First-principles data

PdSiSe in Pca2_1 by r2SCAN → shear modulus (VRH average) 61.26 GPa, Hill-averaged Young's modulus 156.2 GPa, Poisson's ratio νH in the Hill approximation 0.275, isotropic aggregate VP 5.462 km s⁻¹, aggregate shear-wave velocity VS 3.045 km s⁻¹
NbCu2Ag in P4/mmm by PET-OMAD-S (machine-learned potential) → shear modulus (VRH average) 44.16 GPa, Hill-averaged Young's modulus 119.8 GPa, stiffness matrix element C11 199.1 GPa, stiffness matrix element C12 106.3 GPa, stiffness matrix element C13 121.1 GPa, stiffness matrix element C33 163.7 GPa
Mg6Cd2Zn4Te3Se9 in Pm by PET-OMat-S (machine-learned potential) → shear modulus (VRH average) 16.80 GPa, Hill-averaged Young's modulus 44.64 GPa, Poisson's ratio νH in the Hill approximation 0.328, isotropic aggregate VP 3.926 km s⁻¹, aggregate shear-wave velocity VS 1.984 km s⁻¹, θD from elastic constants 218.2 K
Hg3Zn2STe4 in Cm by PBEsol → shear modulus (VRH average) 17.80 GPa, Hill-averaged Young's modulus 47.44 GPa, Poisson's ratio νH in the Hill approximation 0.333, isotropic aggregate VP 3.156 km s⁻¹, aggregate shear-wave velocity VS 1.580 km s⁻¹, θD from elastic constants 170.4 K
ScZr2AgCu2Al3 in Amm2 by PET-OMAD-S (machine-learned potential) → shear modulus (VRH average) 54.75 GPa, Hill-averaged Young's modulus 140.5 GPa, Poisson's ratio νH in the Hill approximation 0.283, isotropic aggregate VP 5.536 km s⁻¹, aggregate shear-wave velocity VS 3.045 km s⁻¹, θD from elastic constants 393.2 K
Sn8SSe3Te4 in R-3m by PBEsol → shear modulus (VRH average) 30.30 GPa, Hill-averaged Young's modulus 76.46 GPa, stiffness matrix element C11 93.20 GPa, stiffness matrix element C12 27.50 GPa, stiffness matrix element C13 41.68 GPa, stiffness matrix element C33 73.08 GPa
Ga3AlAs2Sb2 in R3m by PBEsol → shear modulus (VRH average) 32.42 GPa, Hill-averaged Young's modulus 82.06 GPa, stiffness matrix element C11 104.2 GPa, stiffness matrix element C12 38.17 GPa, stiffness matrix element C13 30.59 GPa, stiffness matrix element C33 118.0 GPa
HgZn3S2Se2 in Pmm2 by Stillinger-Weber (force field) → shear modulus (VRH average) 24.07 GPa, Hill-averaged Young's modulus 64.81 GPa, Poisson's ratio νH in the Hill approximation 0.346, isotropic aggregate VP 4.237 km s⁻¹, aggregate shear-wave velocity VS 2.054 km s⁻¹, θD from elastic constants 243.4 K
Li3Ag2AuF6 in C2/m by PBEsol → shear modulus (VRH average) 21.13 GPa, Hill-averaged Young's modulus 57.15 GPa, Poisson's ratio νH in the Hill approximation 0.352, isotropic aggregate VP 3.799 km s⁻¹, aggregate shear-wave velocity VS 1.813 km s⁻¹
HfNi4Hg in F-43m by SevenNet-l3i5 (machine-learned potential) → shear modulus (VRH average) 49.11 GPa, Hill-averaged Young's modulus 136.4 GPa, stiffness matrix element C11 254.9 GPa, stiffness matrix element C12 178.2 GPa, stiffness matrix element C44 57.95 GPa, Poisson's ratio νH in the Hill approximation 0.388
Sr2CaInO in P4/mmm by MACE-MPA-0 (machine-learned potential) → shear modulus (VRH average) 28.74 GPa, Hill-averaged Young's modulus 70.32 GPa, stiffness matrix element C11 68.16 GPa, stiffness matrix element C12 24.35 GPa, stiffness matrix element C13 32.66 GPa, stiffness matrix element C33 66.26 GPa
Pd3Sb in Pm-3m, on the lattice of Ni3Sb by PET-OMat-S (machine-learned potential) → shear modulus (VRH average) 123.6 GPa, Hill-averaged Young's modulus 342.6 GPa, stiffness matrix element C11 599.7 GPa, stiffness matrix element C12 452.3 GPa, stiffness matrix element C44 174.8 GPa, Poisson's ratio νH in the Hill approximation 0.386
YCuP2 in I-4m2 by SevenNet-0 (machine-learned potential) → shear modulus (VRH average) 41.91 GPa, Hill-averaged Young's modulus 110.5 GPa, stiffness matrix element C11 171.2 GPa, stiffness matrix element C12 72.77 GPa, stiffness matrix element C13 69.77 GPa, stiffness matrix element C33 150.1 GPa
MoPO4 in Cmcm, at 15 GPa by PBEsol (remark: not the ground state) → shear modulus (VRH average) 66.40 GPa, Hill-averaged Young's modulus 174.2 GPa, maximum local spin moment 2.495 μ_B, Poisson's ratio νH in the Hill approximation 0.312, isotropic aggregate VP 6.853 km s⁻¹, aggregate shear-wave velocity VS 3.583 km s⁻¹
MgCd5S2Te4 in P3m1 by PBEsol → shear modulus (VRH average) 13.74 GPa, Hill-averaged Young's modulus 37.40 GPa, stiffness matrix element C11 63.51 GPa, stiffness matrix element C12 36.70 GPa, stiffness matrix element C13 32.23 GPa
NaAgTe2O7 in Imma by SevenNet-0 (machine-learned potential) → shear modulus (VRH average) 53.32 GPa, Hill-averaged Young's modulus 134.7 GPa, highest phonon frequency at q = 0 for the cell used in the calculation 706.1 cm⁻¹, energy relative to the composition-weighted average of Ag2Te2O7 and Na2Te2O7 in their Imma forms -10.11 meV per atom, Poisson's ratio νH in the Hill approximation 0.263, isotropic aggregate VP 5.399 km s⁻¹